{"formula": "Cs2KPu3O12 (cesium potassium plutonium oxide)", "sg": "R-3m", "xc": "r2SCAN+U", "saturation magnetisation μ_0M_s [T]": 0.035}
{"formula": "TlGeBrF2", "sg": "P21/m", "xc": "r2SCAN+rVV10", "Vzz(Tl) [×10²¹ V/m²]": 3.76, "ηQ(Tl)": 0.38, "Vzz(Ge) [×10²¹ V/m²]": -17.2, "ηQ(Ge)": 0.43, "Ge quadrupolar coupling constant CQ (absolute value) [MHz]": 81.4, "highest zero-field quadrupole resonance frequency of the Ge nuclei [MHz]": 13.4}
{"formula": "MoAl5", "sg": "P6322", "case": "W substituting for Mo, 1 in 6", "xc": "hybrid DFT (HSE06)", "electronic density of states near the Fermi level (within about 0.4 eV) [states/eV per atom]": 0.151}
{"formula": "Ba6Te3Se2S", "sg": "C2/m", "case": "evaluated at temperature T = 300 K", "xc": "r2SCAN+rVV10", "a-axis phonon thermal conductivity κph [W/(m·K)]": 4.2, "lattice thermal conductivity along [010] [W/(m·K)]": 3.9, "lattice thermal conductivity along the c axis [W/(m·K)]": 3.8}
{"formula": "SrZnGe (strontium zinc germanide)", "sg": "P-6m2", "xc": "DFT-PBEsol", "C33 [GPa]": 83.19, "C44 [GPa]": 28.50, "VRH Poisson's ratio": 0.213, "longitudinal sound velocity vl (polycrystalline) [km s⁻¹]": 4.372, "transverse sound velocity vt of the polycrystalline aggregate [km s⁻¹]": 2.640, "θD from elastic constants [K]": 301.2}
{"formula": "NiIn5", "sg": "P4/mmm", "xc": "DFT-PBEsol", "mean atomic volume [A^3/atom]": 22}
{"formula": "monolayer InSe on Zn(0001)", "xc": "r2SCAN+rVV10", "ideal work of separation (unrelaxed) [J m-2]": 0.359, "vertical distance between the monolayer and the surface [Å]": 3.211, "work function Φ of the contact [eV]": 4.308, "ΔE_vac on adding the sheet [eV]": -0.029}
{"formula": "Y2Cu2O2SeS", "sg": "P4mm", "xc": "DFT (r2SCAN)", "remark": "signs depend on the cell's orientation", "r51^el [pm/V]": 0.06, "r33^el [pm/V]": 0.13, "r13^el [pm/V]": 0.05}